Simulation summary

| Crystal | Space group | Functional | Result |
|---|---|---|---|
| Al3 Bi1 In3 P5 | Cm | PET-OMAD-S+D3(BJ) (machine-learned potential) | unit cell volume 569.8 Å³; number of atoms in the cell 24; volume per atom 23.74 Å³ |
| N4 Ta1 Y3 | Cmmm | PET-OMAD-S (machine-learned potential) | unit cell volume 206.9 Å³; number of atoms in the cell 16 |
| Co1 Er8 Ga3 | P63mc | r2SCAN | unit cell volume 573.4 Å³; number of atoms in the cell 24; volume per atom 23.89 Å³ |
| SiH2F2·H2O | P21 | r²SCAN+D4 | unit cell volume (16 atoms) 172.3 Å³ |
| Ba2 S6 V1 Zr1 | P-3m1 | CHGNet 0.3.0 (machine-learned potential) | unit cell volume 249.8 Å³; number of formula units Z 1 |
| WOSe | P21/m | r²SCAN+rVV10 | unit cell volume 98.88 Å³; number of formula units Z 2 |
| lanthanum copper oxytelluride | P4/nmm | MACE-MPA-0 (machine-learned potential) | unit cell volume 163.8 Å³; number of formula units Z 2 |
| BaC2 | C2/c | r2SCAN | unit cell volume 280.4 Å³; number of atoms in the cell 12; volume per atom 23.37 Å³ |
| Ag1 Bi1 Br6 Cs1 Rb1 | P4mm | PBEsol | unit cell volume (10 atoms) 358.1 Å³; volume per atom 35.81 Å³ |
| Ca1 O2 Y2 | I4/mmm | r²SCAN+D3(BJ) | unit cell volume 259.6 Å³; number of formula units Z 2 |
| Ag2 Ge1 Si3 Sn2 Te8 | C2/m | r2SCAN | unit cell volume 844.6 Å³; number of formula units Z 2 |
| CdCl2-type magnesium chloride | - | PET-MAD-S 1.6+D3(BJ) (machine-learned potential) | unit cell volume (hexagonal axes, 9 atoms) 199.2 Å³; volume per atom 22.13 Å³ |
| Cs4 Pb9 | P21/c | r2SCAN | unit cell volume 2464 Å³; number of atoms in the cell 52; volume per atom 47.39 Å³ |
| ordered Si0.5Ge0.5O2 | Cmmm | SevenNet-l3i5 (machine-learned potential) | unit cell volume 105.4 Å³; number of atoms in the cell 12; volume per atom 8.785 Å³ |
| Ce1 I6 Li1 Na2 | R3 | r²SCAN+U | unit cell volume (hexagonal axes, Z = 3) 1162 Å³ |
| Ca3 Zn4 | Immm | r2SCAN | unit cell volume 339.8 Å³; number of formula units Z 2 |
| Co1 Cu1 In1 Sc1 | F-43m | PBEsol | unit cell volume (16 atoms) 241.7 Å³ |
| Au1 Hf2 Mo1 | P4/mmm | AM05 | unit cell volume 72.55 Å³; number of atoms in the cell 4 |
| Hf3C2O | P-3m1 | SevenNet-0 (machine-learned potential) | unit cell volume (6 atoms) 73.58 Å³ |
| Co2 Fe2 Ni1 Pt1 | Amm2 | MACE-MPA-0 (machine-learned potential) | unit cell volume 293.4 Å³; number of atoms in the cell 24; volume per atom 12.23 Å³ |
| zinc-blende indium antimonide | F-43m | CHGNet 0.3.0+D3(BJ) (machine-learned potential) | unit cell volume (Z = 4) 282.1 Å³; volume per atom 35.26 Å³ |
| Mg1 Pb5 S4 Se2 | Amm2 | rev-vdW-DF2 | unit cell volume 624.9 Å³; number of atoms in the cell 24 |
| LaMn4Si2 | Cmmm | PBEsol | unit cell volume 200.8 Å³; number of atoms in the cell 14; volume per atom 14.34 Å³ |
| Cl5 Rb2 Tl1 Zn1 | I4/mcm | r²SCAN+rVV10 | unit cell volume 1032 Å³; number of formula units Z 4 |